r2SCAN+rVV10 gives AgNbCl6 (C2, No. 5) a formation energy of -1.34 eV per atom.